With r2SCAN, we obtain for the (012) surface of BaLaCuS3 (Pnma) a specific surface energy of 0.60 J m-2.
With r²SCAN+U shifted to the HSE06 gap, we obtain for Fe3O2F4 (Pm) a calculated absorption threshold measured from the band-gap energy of 0.65 eV, a photon energy hν at the 10 per micron onset of direct absorption of 2.83 eV, an α$_{direct}$ at λ = 589 nm of 0.27 per μm and a maximum theoretical PV efficiency for a 0.5-micrometer-thick absorber (direct absorption only) of 9.0 %.
With r2SCAN, we obtain for monoclinic VPtGe (P2$_1$/m, no. 11) a calculated bandgap of 0.00 eV.
With r2SCAN, we obtain for Y2RuIrGa (Imm2) an Y 4d contribution to N(E$_F$) in states per eV per Y atom of 0.42, a Ru 4d contribution to N(E$_F$) in states per eV per Ru atom of 0.67, an Ir 5d contribution to N(E$_F$) in states per eV per Ir atom of 0.36, a Ga 4s contribution to N(E$_F$) in states per eV per Ga atom of 0.039 and a Ga 4p contribution to N(E$_F$) in states per eV per Ga atom of 0.34.
Calculations on orthorhombic BaCaSi (Pnma, no. 62) with r²SCAN+SOC (remark: The undoped crystal's own electrons and holes change the coefficient by 10 μV/K or more up to 10¹⁹ per cm³ at 600 K and up to 10²⁰ at 900 K, and the second set's often at heavier doping and lower temperature too. Those values, of which some even have their sign reversed, hang on the gap, and on giving electrons and holes the same relaxation time. r2SCAN usually makes a gap too narrow. HSE06 gives these bands a gap of 0.68 eV) yield an undoped Seebeck coefficient at room temperature in the density-of-states scattering model of -728 μV K⁻¹, an undoped Seebeck coefficient at 600 K in the density-of-states scattering model of -379 μV K⁻¹ and an undoped Seebeck coefficient at 900 K in the density-of-states scattering model of -255 μV K⁻¹.
Calculations on Sb3TeI7 (P3m1) with r²SCAN+rVV10 yield a DOS-weighted average of E − E$_{VBM}$ over occupied Te 5p states of -1.98 eV, an occupation n_5p per I atom of 5.2 and a DOS-weighted average of E − E$_{VBM}$ over occupied I 5p states of -1.92 eV.
With r²SCAN+rVV10, we obtain for monoclinic HgIn$_2$Se$_3$Br$_2$ (C2, no. 5) an E$_f$ of -0.64 eV/atom.
With HSE06, we obtain for monoclinic Tl$_2$TaBr$_2$Cl$_4$ (C2/m, no. 12) a calculated min. direct gap of 1.41 eV.
Calculations on orthorhombic NiVOSeBr (Pmmn, no. 59) with r2SCAN (remark: the magnetic order is undecided) yield a largest atom-resolved magnetic moment of 1.55 μ_B, a saturation magnetic polarisation J$_s$ of 0.39 T, an absolute DOS spin polarization at E$_F$ of 10 % and an energy gain of the FM state over the most stable alternative spin configuration of 0.0 meV per magnetic atom.
Calculations on rhombohedral Hf$_3$Ru$_4$Al (R$\bar{3}$m, no. 166) with PBEsol (remark: without LO-TO splitting) yield a highest Γ-point phonon frequency of 279 cm⁻¹.
With PBEsol, we obtain for triclinic Mg$_2$SiGePSb$_3$ (P1, no. 1) a CBM effective mass of 0.36 mₑ.
Calculations on tetragonal SnGe$_3$C$_6$ (I$\bar{4}$m2, no. 119) with GFN1-xTB (tight binding) yield a θ$_D$ from the mean sound velocity of 643.0 K.
With HSE06, we obtain for tetragonal In$_2$SnTe (I$\bar{4}$2d, no. 122) an E$_f$ of -0.21 eV/atom.
Calculations on tetragonal Cu$_2$InAlS$_4$ (I$\bar{4}$2m, no. 121) with HISS yield a c$_{13}$ of 63.42 GPa, a c$_{33}$ of 101.7 GPa, a c$_{44}$ of 44.75 GPa, a Voigt-Reuss-Hill Poisson ratio ν$_{VRH}$ of 0.315, a longitudinal sound speed in the polycrystalline material of 5.465 km s⁻¹ and an aggregate shear-wave velocity V$_S$ of 2.840 km s⁻¹.
Calculations on NaCl-type ScO with r2SCAN yield an E$_f$ of -3.12 eV/atom.
Calculations on holes in apatite-type Ba$_2$La$_3$Si$_3$O$_{12}$F with r²SCAN+SOC (remark: The holes are so heavy that they may hop rather than move in bands, which the calculation assumes) yield a S (600 K, doping 1e+18 cm⁻³) of 754 μV K⁻¹, a S (600 K, doping 1e+19 cm⁻³) of 556 μV K⁻¹, a S (600 K, doping 1e+20 cm⁻³) of 359 μV K⁻¹ and a S (600 K, doping 1e+21 cm⁻³) of 174 μV K⁻¹.
With r²SCAN+rVV10, we obtain for monoclinic KBeSnCl$_5$ (C2/c, no. 15) a V$_{zz}$(K) of 2.14 ×10²¹ V/m², a K quadrupolar asymmetry parameter η$_Q$ of 0.98, a magnitude of the K quadrupole coupling constant of 3.11 MHz, a highest zero-field quadrupole resonance frequency of the K nuclei of 1.79 MHz, a V$_{zz}$(Be) of -0.032 ×10²¹ V/m² and a Be quadrupolar asymmetry parameter η$_Q$ of 0.70.
With r2SCAN, we obtain for monoclinic CuAl$_2$CrTi$_2$S$_8$ (Cm, no. 8) a bulk/shear modulus ratio of 2.07, a longitudinal sound velocity of 6.75 km s⁻¹, a v$_t$ of 3.66 km s⁻¹, an average sound speed v$_{avg}$ of 4.08 km s⁻¹, a θ$_D$ of 464 K and a minimum lattice contribution to the thermal conductivity of 1.1 W/(m·K).
With PBEsol, we obtain for monoclinic RbPbH$_2$ (C2, no. 5) a lowest zone-centre optic mode frequency (negative when imaginary) of 30.85 cm⁻¹, a mean clamped-ion dielectric constant of 4.303 and a directionally averaged long-wavelength refractive index of 2.074.
Calculations on chalcopyrite MgGeAs$_2$ with r2SCAN yield a B$_0$ of 60 GPa.
With r2SCAN, we obtain for an orthorhombic PrRhGe$_2$(1 1 1) slab (Cmcm, no. 63) (remark: on (111), nearest to Rh) a r2SCAN energy of CH$_4$ fragments coadsorbed on neighboring sites of 0.71 eV.
Calculations on antiperovskite Mn3PtN (Pm-3m) with r2SCAN yield an E$_f$ of -0.66 eV/atom.
With r²SCAN+rVV10, we obtain for a cubic barium fluoride (111)/orthorhombic barium metasilicate (001) stack a work of separation (WoS) of 0.476 J m-2, a shortest interatomic distance across the interface of 2.60 Å and an interface dipole of 0.534 eV.
With r2SCAN, we obtain for tetragonal BaNiRhAs$_2$ (I$\bar{4}$m2, no. 119) a worst-axis ρ$_{0λ}$ of 27.4 ×10⁻¹⁶ Ω m².
With DD-RSH-CAM, we obtain for rhombohedral CB$_4$Cl$_6$O (R3m, no. 160) a calculated bandgap of 7.47 eV.
Calculations on orthorhombic Sr$_3$Rh$_2$Zn$_3$ (Pnma, no. 62) with r2SCAN yield a cell volume per atom of 23.9 Å^3/atom.
With r²SCAN+rVV10, we obtain for hexagonal Ba$_3$Sr$_3$As$_2$P$_4$ (P$\bar{6}$2m, no. 189) an avg. Bader charge (Ba) of 1.26 e, an avg. Bader charge (Sr) of 1.44 e, an avg. Bader charge (As) of -1.33 e and an avg. Bader charge (P) of -1.36 e.
Calculations on tetragonal ZrNi$_2$Rh (P4/mmm, no. 123) with r2SCAN yield an unscreened free-carrier plasma energy ħω_p of 4.05 eV, a minimum Drude plasma frequency over polarization directions of 3.95 eV, a lowest plasmon excitation energy of 9.69 eV, a solar absorptance α$_s$ (opaque) of 43 %, a visible light transmission (VLT) through a 10 nm film of 9 % and a width of the hyperbolic region of 0.00 eV.
Calculations on ScPtCu (Cmcm) with r2SCAN yield a lightness (L*) of 76, a CIELAB a* of 1, a b* value of 1 and a chroma in the CIE L*a*b* colour space of 1.
With r²SCAN+rVV10, we obtain for Tl3Br5Cl (C2/m) a Tl–Br nearest-neighbor distance of 2.59 Å and a Tl–Cl nearest-neighbor distance of 2.74 Å.
With PBE0, we obtain for the magnesium–magnesium complex (Mg$_{Hf}$–Mg$_{Hf}$) in o-HfO$_2$ (Pca2$_1$, no. 29) (remark: Mg_Hf–Mg_Hf(-4) may not be converged) a binding energy (> 0 is attractive) for Mg$_{Hf}$′′ + Mg$_{Hf}$′′ ⇌ (Mg$_{Hf}$–Mg$_{Hf}$)′′′′ of -0.67 eV.
Calculations on P63/mmc V2AlC(0001) on Fm-3m ZrC(100) with r²SCAN+rVV10 yield a work of separation (WoS) of 3.74 J m-2, a shortest interatomic distance across the interface of 2.08 Å and a work function difference (V$_2$AlC minus ZrC) of 0.722 eV.